r2SCAN+rVV10 gives tetragonal GeO2 (100)/thortveitite-type In2Si2O7 (110) a work of separation W_sep of 0.30 J m-2, a minimum distance across the interface d_min of 2.51 Å and an interface dipole Δ of -0.36 eV.